Calculated properties

formula & space group & method & result \\
\hline
BiTaO4 & Cmmm & PBE & volume of the unit cell 174.5 Å³; number of formula units Z 2; volume per atom 14.54 Å³ \\
SnZrO4 & #141 & PET-MAD-S 1.6 (machine-learned potential) & volume of the unit cell 316.3 Å³; number of atoms in the cell 24 \\
antiperovskite Sr3PbO & Pm-3m & HISS+SOC & volume of the unit cell (5 atoms) 135.5 Å³; volume per atom 27.10 Å³ \\
TiSi & Cmmm & PET-MAD-S 1.6 (machine-learned potential) & volume of the unit cell (Z = 2) 58.04 Å³ \\
PbFCl-type zirconium oxysulfide & - & r²SCAN+rVV10 & volume of the unit cell 82.08 Å³; number of formula units Z 2 \\
antifluorite Li2Se & Fm-3m & r²SCAN+D3(BJ) & volume of the unit cell (Z = 4) 210.4 Å³ \\
Ga2RuTi3Ge3 & #107 & r2SCAN & volume of the unit cell (18 atoms) 276.8 Å³ \\
PaLiO3 & #161 & PBEsol & volume of the unit cell (hexagonal axes, Z = 6) 389.7 Å³ \\
zinc metagermanate ilmenite & - & r2SCAN & volume of the unit cell (hexagonal axes) 297.3 Å³; number of formula units Z 6 \\
Sr6SSe3Te2 & #12 & HSE06 & volume of the unit cell 780.6 Å³; number of formula units Z 2 \\
CaPbZn2O2S2 & P3m1 & vdW-DF-cx & volume of the unit cell 146.4 Å³; number of atoms in the cell 8; volume per atom 18.30 Å³ \\
HgHf2 & #194 & r2SCAN & volume of the unit cell (6 atoms) 132.5 Å³ \\
GaAgCaSb2 & #156 & PBEsol & volume of the unit cell (Z = 1) 130.3 Å³ \\
CoFeCl6 & Fdd2 & r²SCAN+U+rVV10 & volume of the unit cell 1453 Å³; number of atoms in the cell 64; volume per atom 22.70 Å³ \\
Pb2CsIBr4 & #140 & r²SCAN+rVV10 & volume of the unit cell (Z = 4) 1137 Å³ \\
Ir8V2Nb3Ta3Ge8 & #6 & r2SCAN & volume of the unit cell 369.6 Å³; number of atoms in the cell 24; volume per atom 15.40 Å³ \\